Computed values

orthorhombic NiGeSb [#61] by DFT-r2SCAN => unit cell volume (Z = 8) 428.4 Å³, volume per atom 17.85 Å³
tetragonal Ba4AgPbP [#123] by DFT-r2SCAN => unit cell volume 263.2 Å³, number of atoms in the cell 7, volume per atom 37.60 Å³
tetragonal TiMnCo4Ge2 [#141] by DFT-r2SCAN => unit cell volume 380.5 Å³, number of formula units Z 4
orthorhombic BaSrSnO4 [#63] by SevenNet-0 (machine-learned potential) => unit cell volume 455.5 Å³, number of formula units Z 4
cubic Cr3Si [#223] by DFT-r2SCAN => unit cell volume (8 atoms) 89.44 Å³
TiGe2 [I4/mmm] by rMS-RPBEl => unit cell volume (6 atoms) 96.50 Å³, volume per atom 16.08 Å³
Ba2YNbO6 [Fm-3m] by DFT-r2SCAN => unit cell volume 605.6 Å³, number of formula units Z 4
rhombohedral ScCdInO4 [#160] by AM05 => unit cell volume (hexagonal axes) 291.3 Å³, number of atoms in the cell 21